According to r2SCAN shifted to the HSE06 gap, ErMo₂SbO₉ [C2/c, no. 15] has a refractive index at long wavelengths of 2.05, an electronic permittivity of 4.21, a refractive index at 589 nm of 2.11, a birefringence at long wavelengths of 0.037, a birefringence at 589 nm of 0.043 and a Abbe number of 24.
According to r2SCAN shifted to the HSE06 gap, Li₂SrSiO₄ (lithium strontium orthosilicate) [P3₁21, no. 152] has a refractive index at long wavelengths of 1.65, an electronic permittivity of 2.73, a refractive index at 589 nm of 1.67, a birefringence at long wavelengths of 0.003, a birefringence at 589 nm of 0.003 and a Abbe number of 67.
At the r2SCAN+rVV10 shifted to the HSE06 gap level, K2NpBr6 [P-31m] shows a refractive index at long wavelengths of 1.72, an electronic permittivity of 2.95, a refractive index at 589 nm of 1.76, a birefringence at long wavelengths of 0.016, a birefringence at 589 nm of 0.018 and a Abbe number of 24.
At the r2SCAN shifted to the HSE06 gap level, Pr₂MgPtO₆ [P2₁/c, no. 14] shows a refractive index at long wavelengths of 2.16, an electronic permittivity of 4.67, a refractive index at 589 nm of 2.21, a birefringence at long wavelengths of 0.032, a birefringence at 589 nm of 0.034 and a Abbe number of 30.
According to r2SCAN shifted to the HSE06 gap, Na2Ba2SrAl4F20 [P21/c] has a refractive index at long wavelengths of 1.42, an electronic permittivity of 2.03, a refractive index at 589 nm of 1.43, a birefringence at long wavelengths of 0.005, a birefringence at 589 nm of 0.006 and a Abbe number of 120. Experiment gives Na2Ba2SrAl4F20 (bøgvadite) a refractive index of 1.436 (single crystal, at 589 nm, middle principal value).
At the r2SCAN+rVV10 shifted to the HSE06 gap level, C₁₂H₁₂N₂O₂S₂Zn [Fdd2, no. 43] shows a refractive index at long wavelengths of 1.93, an electronic permittivity of 3.73, a refractive index at 589 nm of 2.04, a birefringence at long wavelengths of 0.344, a birefringence at 589 nm of 0.425 and a Abbe number of 8.8.
At the r2SCAN+rVV10 shifted to the HSE06 gap level, Ca₅Sb₂As₂ [Cmce, no. 64] shows a refractive index at long wavelengths of 3.11, an electronic permittivity of 9.70, a refractive index at 589 nm of 3.66, a birefringence at long wavelengths of 0.193, a birefringence at 589 nm of 0.213 and an onset of direct absorption at 1 per μm of 1.21 eV.
At the r2SCAN+U+rVV10 shifted to the HSE06 gap level, RbNiBr₃ (rubidium nickel tribromide) [P6₃/mmc, no. 194] shows a refractive index at long wavelengths of 1.88, an electronic permittivity of 3.53, a refractive index at 589 nm of 1.93, a birefringence at long wavelengths of 0.026, a birefringence at 589 nm of 0.028 and a Abbe number of 22.
According to r2SCAN+rVV10 shifted to the HSE06 gap, CsRbNiH₆ [P3m1, no. 156] has a refractive index at long wavelengths of 1.81, an electronic permittivity of 3.29, a refractive index at 589 nm of 1.87, a birefringence at long wavelengths of 0.037, a birefringence at 589 nm of 0.045 and a Abbe number of 19.
According to r2SCAN shifted to the HSE06 gap, Dion–Jacobson layered perovskite CsLaNb₂O₇ has a refractive index at long wavelengths of 2.04, an electronic permittivity of 4.15, a refractive index at 589 nm of 2.09, a birefringence at long wavelengths of 0.045, a birefringence at 589 nm of 0.039 and a Abbe number of 30.
According to r2SCAN+U shifted to the HSE06 gap, Cs2RbCoF6 [Immm] has a refractive index at long wavelengths of 1.53, an electronic permittivity of 2.33, a refractive index at 589 nm of 1.54, a Abbe number of 50, an onset of direct absorption at 1 per μm of 4.25 eV and a calculated onset above band gap of 0.08 eV.
According to r2SCAN shifted to the HSE06 gap, Ba₂V₂O₇ (barium pyrovanadate) [C2/m, no. 12] has a refractive index at long wavelengths of 1.87, an electronic permittivity of 3.48, a refractive index at 589 nm of 1.91, a birefringence at long wavelengths of 0.082, a birefringence at 589 nm of 0.088 and a Abbe number of 27.
At the r2SCAN shifted to the HSE06 gap level, CsCaAlF₆ [Imma, no. 74] shows a refractive index at long wavelengths of 1.43, an electronic permittivity of 2.03, a refractive index at 589 nm of 1.43, a birefringence at long wavelengths of 0.004, a birefringence at 589 nm of 0.005 and a Abbe number of 100.
At the r2SCAN shifted to the HSE06 gap level, CsCuTc₂O₈ [P3̄, no. 147] shows a refractive index at long wavelengths of 2.36, an electronic permittivity of 5.57, a refractive index at 589 nm of 3.35, a birefringence at long wavelengths of 0.236, a birefringence at 589 nm of 0.742 and an onset of direct absorption at 1 per μm of 1.95 eV.
According to r2SCAN shifted to the HSE06 gap, Li₂CuHgF₆ [P2₁/c, no. 14] has a refractive index at long wavelengths of 1.57, an electronic permittivity of 2.47, a refractive index at 589 nm of 1.59, a birefringence at long wavelengths of 0.034, a birefringence at 589 nm of 0.036 and a Abbe number of 46.
According to r2SCAN+U shifted to the HSE06 gap, Zn₂FeV₃O₁₁ [P1̄, no. 2] has a refractive index at long wavelengths of 2.17, an electronic permittivity of 4.69, a refractive index at 589 nm of 2.26, a birefringence at long wavelengths of 0.074, a birefringence at 589 nm of 0.080 and a Abbe number of 17.
At the r2SCAN shifted to the HSE06 gap level, YAgSn2S4 [P2/m] shows a refractive index at long wavelengths of 3.26, an electronic permittivity of 10.6, a refractive index at 589 nm of 4.00, a birefringence at long wavelengths of 0.194, a birefringence at 589 nm of 0.336 and an onset of direct absorption at 1 per μm of 1.85 eV.
At the r2SCAN+U shifted to the HSE06 gap level, Sr₄MgV₃O₁₂ [I4/mmm, no. 139] shows a refractive index at long wavelengths of 2.40, an electronic permittivity of 5.74, a refractive index at 589 nm of 2.66, a birefringence at long wavelengths of 0.038, a birefringence at 589 nm of 0.176 and an onset of direct absorption at 1 per μm of 2.41 eV.
According to r2SCAN shifted to the HSE06 gap, Ca3AlP3 [Pnma] has a refractive index at long wavelengths of 2.77, an electronic permittivity of 7.70, a refractive index at 589 nm of 3.15, a birefringence at long wavelengths of 0.023, a birefringence at 589 nm of 0.062 and an onset of direct absorption at 1 per μm of 2.15 eV.
At the r2SCAN+U shifted to the HSE06 gap level, ZnMn₂SnO₆ [R3, no. 146] shows a refractive index at long wavelengths of 2.62, an electronic permittivity of 6.84, a refractive index at 589 nm of 3.11, a birefringence at long wavelengths of 0.006, a birefringence at 589 nm of 0.753 and an onset of direct absorption at 1 per μm of 1.66 eV.
At the r2SCAN shifted to the HSE06 gap level, CdSiAsP [Cc] shows a refractive index at long wavelengths of 3.15, an electronic permittivity of 9.90, a refractive index at 589 nm of 3.65, a birefringence at long wavelengths of 0.050, a birefringence at 589 nm of 0.097 and an onset of direct absorption at 1 per μm of 2.35 eV.
According to r2SCAN+rVV10 shifted to the HSE06 gap, Cs₂FeCrS₄ [Fddd, no. 70] has a refractive index at long wavelengths of 2.20, an electronic permittivity of 4.82, a refractive index at 589 nm of 2.44, a birefringence at long wavelengths of 0.412, a birefringence at 589 nm of 0.576 and an onset of direct absorption at 1 per μm of 2.04 eV.
At the r2SCAN+rVV10 shifted to the HSE06 gap level, TmHI₂ [R3m, no. 160] shows a refractive index at long wavelengths of 2.33, an electronic permittivity of 5.43, a refractive index at 589 nm of 2.44, a birefringence at long wavelengths of 0.027, a birefringence at 589 nm of 0.042 and a Abbe number of 17.
At the r2SCAN+rVV10 shifted to the HSE06 gap level, C₁₂H₈F₁₂I₂N₂ [P1̄, no. 2] shows a refractive index at long wavelengths of 1.62, an electronic permittivity of 2.62, a refractive index at 589 nm of 1.64, a birefringence at long wavelengths of 0.213, a birefringence at 589 nm of 0.233 and a Abbe number of 43.